Ca8Ga2Ge [C2/m] by r2SCAN meta-GGA => volume of the conventional unit cell (Z = 2) 670.3 Å³
β-MoB2 [R-3m] by r2SCAN meta-GGA => volume of the conventional unit cell (hexagonal axes) 164.6 Å³, number of atoms in the cell 18
VSi [Cmmm] by DFT-LDA => volume of the conventional unit cell 49.53 Å³, number of atoms in the cell 4
chalcopyrite CuGaTe2 [I-42d] by HSE06 hybrid DFT => volume of the conventional unit cell (16 atoms) 442.3 Å³, volume per atom 27.64 Å³